Computed values

Formula  Symmetry  Method  Largest Brillouin figure n⁷p²/ρv [10⁻⁹ m² s/kg]  Change of the mean refractive index with pressure [10⁻³ per GPa]  Largest stress-optic coefficient [per TPa]  Largest acousto-optic figure of merit for longitudinal sound [10⁻¹⁵ s³/kg]
antifluorite dirubidium telluride  -  r²SCAN+rVV10  44.2  13.66  10.8  3.93
CaPb2TeO6  R-3, rhombohedral  r²SCAN+rVV10  98.6  4.43  14.7  6.66